Calculated properties

r²SCAN+rVV10 predicts that LaCuSe₂ (P2/m, No. 10) has an occupied Se 4p band centre relative to the VBM of -2.63 eV.

r²SCAN+rVV10 with HSE06 band edges predicts that a v_At center in Cs₂ZnAt₄ (P2₁/m, No. 11) (4f position, fractional coordinates 0.45, 0.51, 0.71) has a 300 K emission peak width (FWHM) for capture of a VBM hole by the 0 charge state of 0.63 eV.

DFT-r2SCAN predicts that K₂SrSnTe₄ (I4̄2m, No. 121) ([100] axis strained by +1.5%, remaining dimensions unchanged) has a strain energy of 0.771 meV per atom and a stress along the uniaxial loading direction (positive for tension) of 0.433 GPa.

DFT-PBEsol gives the (100) face of MnFe (Pnma, No. 62) (spin polarization neglected) a surface energy σ of 3.54 J/m².

DFT-r2SCAN predicts that FeCuAl₂ (P4/mmm, No. 123) has a volume of 12.4 Å³ per atom.

DFT-r2SCAN predicts that BaNb4O11 (P6322) has a percent change in lattice parameter a per 1% change in volume of 0.41 and a % change in c per 1% change in cell volume of 0.19.

DFT-r2SCAN gives FePt₄ (R3̄m, No. 166) a plasma frequency of 6.93 eV, a root-mean-square Fermi velocity of 5.39 ×10⁵ m/s, a ρλ of 6.35 ×10⁻¹⁶ Ω m², a lowest plasma frequency ω_p of 4.78 eV, a maximum plasma frequency of 7.78 eV and a resistivity × MFP along the best axis of 5.04 ×10⁻¹⁶ Ω m².

r²SCAN with HSE06 band edges predicts that a C_O center in delafossite CuGaO₂ (R3̄m, No. 166) has a relaxation energy E_rel (electron capture, initial charge 0) of 0.45 eV, an avg. phonon energy (e⁻ capture at q = 0) of 60 meV, a Huang–Rhys factor S (lower bound, electron capture, q = 0) of 7.5, a configuration-coordinate crossing-point barrier for electron capture by the 0 charge state of 0.34 eV and a peak photon energy emitted if electron capture by the 0 charge state is radiative of 0.78 eV.

DFT-r2SCAN predicts that LaMgGa4 (P6/mmm) has a spectral extent of optical hyperbolicity of 0.00 eV and a ⟨ε_2^inter⟩ (800–2500 nm) of 63.

DFT-r2SCAN gives NdPdTl (P6̄2m, No. 189) a shear elastic modulus of 27.4 GPa, a Young's modulus E of 74.3 GPa, a Poisson ratio of 0.36, a crystallographic density D_x of 10.7 g cm⁻³, a bulk modulus of 85.3 GPa and an A_U of 0.44.

r²SCAN+rVV10 with HSE06 band edges predicts that an In_Cd center in HgCd₃Cl₈ (R3̄m, No. 166) (remark: further charges may be stable) has a number of unpaired electrons in the +1 charge state of 0.00 and a number of unpaired electrons in the 0 charge state of 1.

DFT-PBEsol gives K₂ZrRuO₆ (Amm2, No. 38) a volume of 15.2 Å³ per atom.

DFT-r2SCAN predicts that Hf₅ZrZn₄ (P4/mmm, No. 123) has a density of states at the Fermi level with spin-orbit coupling of 0.49 per eV per atom and an E_coh (SOC) of 4.34 eV/atom.

DFT-r2SCAN predicts that the 189Os Mössbauer spectrum of HoOs2Si2 (I4/mmm) has a δ(Os) relative to the ¹⁸⁹Ir source of 0.18 mm/s.

DFT-HSE06 gives SbO(AsO₄) (C2/c, No. 15) a calculated energy gap of 4.09 eV.

r²SCAN+rVV10 predicts that glassy HfO₂–BaO (52 mol% HfO₂, 48 mol% BaO) (remark: a learned potential made the glass) has a phonon heat capacity C_v(100 K) in the harmonic approximation of 0.146 kJ/(kg K), a phonon heat capacity C_v(150 K) in the harmonic approximation of 0.197 kJ/(kg K), a phonon heat capacity C_v(200 K) in the harmonic approximation of 0.235 kJ/(kg K), a phonon heat capacity C_v(250 K) in the harmonic approximation of 0.261 kJ/(kg K), a phonon heat capacity C_v(300 K) in the harmonic approximation of 0.280 kJ/(kg K) and a phonon heat capacity C_v(400 K) in the harmonic approximation of 0.303 kJ/(kg K).